{"formula": "NpO6TaTl", "sg": "Imma, #74", "xc": "r²SCAN+U", "volume of the conventional unit cell [Å³]": 618.5, "number of atoms in the cell": 36}
{"formula": "AlAsNi6", "sg": "P4/mmm, #123", "xc": "PET-OMat-S (machine-learned potential)", "conventional cell volume (Z = 1) [Å³]": 90.60}
{"formula": "CaHfN2", "sg": "I41/amd, #141", "xc": "DFT-HSE06", "cell volume [Å³]": 204.7, "number of atoms in the cell": 16}
{"formula": "AgC2Cs", "sg": "P42/mmc, #131", "xc": "DFT-HSE06", "unit-cell volume [Å³]": 251.0, "number of atoms in the cell": 8}
{"formula": "enargite-type Cu3PSe4", "xc": "DFT-r2SCAN", "unit cell volume (16 atoms) [Å³]": 326.4, "volume per atom [Å³]": 20.40}
{"formula": "CuPPtTe2", "sg": "Cmc21, #36", "xc": "DFT-r2SCAN", "unit-cell volume [Å³]": 432.5, "number of atoms in the cell": 20}
{"formula": "LaO", "sg": "P-3m1, #164", "xc": "r²SCAN+rVV10", "unit cell volume [Å³]": 295.4, "number of formula units Z": 8}
{"formula": "TaNbN3", "sg": "Pnma", "xc": "DFT-r2SCAN", "volume of the unit cell (20 atoms) [Å³]": 199.4, "volume per atom [Å³]": 9.970}
{"formula": "GaMgPt", "sg": "P-6m2, #187", "xc": "DFT-r2SCAN", "unit cell volume (Z = 1) [Å³]": 48.85, "volume per atom [Å³]": 16.28}
{"formula": "LaTe3", "sg": "P21/m", "xc": "vdW-DF-cx", "cell volume V (Z = 2) [Å³]": 273.6}
{"formula": "CuFeIr6", "sg": "P4/mmm, #123", "xc": "BLYP", "remark": "doubtful", "unit-cell volume (8 atoms) [Å³]": 117.9, "volume per atom [Å³]": 14.74}
{"formula": "SbScY", "sg": "P4/nmm, #129", "xc": "mBEEF", "unit cell volume [Å³]": 153.3, "number of atoms in the cell": 6}